According to r2SCAN+rVV10, for its lowest face, Y5Al2Te2 (Cmce) has a surface energy of 0.60 J/m² and a work function of 3.56 eV.
According to r2SCAN+rVV10, for its lowest face, orthorhombic Y₂CuGe₄ (#38) has a surface energy of 1.15 J/m² and a work function of 4.33 eV.